formula & symmetry & system & theory & result \\
\hline
Ga2Pd2ScY & P-3m1, no. 164 & - & DFT-r2SCAN & bulk elastic modulus 102 GPa \\
K2ZrI6O18 & R-3, no. 148 & at 300 K & DFT-r2SCAN & 50% thermal conductivity accumulation frequency 39 cm⁻¹; 90% thermal conductivity accumulation frequency 201 cm⁻¹ \\
Cd31SnSe24S8 & Cm & - & the study of doping limits (r2SCAN, against HSE06's band edges) & p-type doping limit above the VBM -0.14 eV; n-type dopability limit below the conduction-band minimum (CBM) 0.03 eV \\
PdNdSb & P63/mmc, no. 194 & - & DFT-r2SCAN & maximum ρλ over the transport axes 91.5 ×10⁻¹⁶ Ω m² \\
In2C3N6 & R-3c, no. 167 & at 600 K & DFT-r2SCAN & median group velocity of heat-carrying phonons 2.6 km s⁻¹ \\
C15H15NO & P21, no. 4 & - & r2SCAN+rVV10 & mean atomic volume 9 Å³ per atom \\
C14H20ClIrN2S & P-1 & - & r2SCAN+rVV10 & electron occupation of the 2p subshell per carbon atom 2.8; occupied C 2p band center relative to the valence band maximum -5.52 eV; electron occupation of the 3p subshell per sulfur atom 4.3; occupied S 3p band center relative to the valence band maximum -2.78 eV; electron occupation of the 3p subshell per chlorine atom 5.5; occupied Cl 3p band center relative to the valence band maximum -2.87 eV \\
HfTi4Rh & C2/m & - & DFT-r2SCAN & formation energy -0.3 eV per atom \\
C10H6O6 & C2/c & at 0.5 GPa & PET-OMAD-S+D3(BJ) (machine-learned potential) & lowest optical phonon frequency at Γ (imaginary shown as negative) 58.98 cm⁻¹ \\
Tc2PbBaO8 & C2/m, no. 12 & - & DFT-HSE06 & calculated bandgap energy 1.0 eV \\
AuNi2Y5 & I4/mcm, no. 140 & - & DFT-r2SCAN & elastic modulus c11 77.1 GPa; elastic modulus c12 77.0 GPa; elastic modulus c13 56.6 GPa; elastic modulus c33 80.4 GPa; elastic modulus c44 15.6 GPa; elastic modulus c66 10.6 GPa \\
GaInBa2O5 & Imma, no. 74 & In vacancy, in the growth that favours it most & r2SCAN with HSE06 band edges & defect formation enthalpy with the Fermi energy at midgap 2.59 eV \\
NaUO2(AsO4) & P-1 & - & DFT-r2SCAN & minimum arsenic–oxygen bond distance d_min 1.68 Å; minimum uranium–oxygen bond distance d_min 1.79 Å; minimum sodium–oxygen bond distance d_min 2.28 Å \\
defect chalcopyrite ZnGa2Te4 & I-4 & at 300 K & r2SCAN+rVV10 & phonon thermal conductivity 5.6 W m⁻¹ K⁻¹; lattice thermal conductivity κ_l in the absence of isotopic disorder 5.7 W m⁻¹ K⁻¹; phonon thermal conductivity for a grain size of 100 nm 3.0 W m⁻¹ K⁻¹; phonon thermal diffusivity 4.2 mm²/s; C_V 1.33 MJ/(m³ K); heat-capacity-weighted anharmonic linewidth-to-frequency ratio in percent 0.81 \\
InRhBa2 & Cm, no. 8 & - & r2SCAN+rVV10 & fractional change in magnetic moment per fractional change in volume -10.2; bulk modulus (K) 9.5 GPa \\
MgNi2Sb & Fm-3m & Mn substituting for Ni, 1 in 16 & DFT-r2SCAN & ΔE_sub 0.5 eV \\
SbGaSe2Te & Cm, no. 8 & - & r2SCAN+D3(BJ) & formation energy -0.3 eV per atom \\
RbGa3Se2O6F6 & P63mc, no. 186 & - & DFT-r2SCAN & magnitude of the Ga quadrupole coupling constant 31.7 MHz; frequency of the uppermost Ga NQR line 15.9 MHz \\
Nd3UO6Cl3 & P63/m & - & DFT-r2SCAN & electron occupation of the 5d subshell per neodymium atom 1.2; occupied Nd 5d band center relative to the valence band maximum -3.19 eV; electron occupation of the 6d subshell per uranium atom 1.7; occupied U 6d band center relative to the valence band maximum -3.96 eV; electron occupation of the 5f subshell per uranium atom 2.4; occupied U 5f band center relative to the valence band maximum -2.42 eV \\
SnPt8Rh2 & C2/m, no. 12 & - & DFT-r2SCAN & EFG tensor eigenvalue V_zz for Rh -1.45 ×10²¹ V/m²; EFG tensor eigenvalue V_zz for Sn 1.49 ×10²¹ V/m²; EFG asymmetry parameter η at the Sn site 0.75 \\
CuMgCa & P-62m, no. 189 & - & DFT-r2SCAN & L* 89; a* 0.00; yellowness (b*) 9; C* (CIELAB color) 9 \\
Pt6HfSc5 & Immm, no. 71 & - & DFT-r2SCAN & maximum ρλ over the transport axes 10.3 ×10⁻¹⁶ Ω m² \\
Mg14NiCu & Amm2 & - & DFT-r2SCAN & unscreened plasma frequency 5.47 eV; √⟨v_F²⟩ 8.59 ×10⁵ m/s; ρ_0λ product 15.0 ×10⁻¹⁶ Ω m²; ω_p,min 5.22 eV; plasma frequency along the direction where it is highest 5.67 eV; resistivity scaling figure of merit ρλ for the best axis 14.3 ×10⁻¹⁶ Ω m² \\
Ni3Co3Mn2 & P4mm, no. 99 & neutral Ni on the Co site (next to 4 Co, 4 Mn and 4 Ni), 32-atom cell, from the pure elements & PET-OMat-S (machine-learned potential) & defect formation energy -0.3 eV \\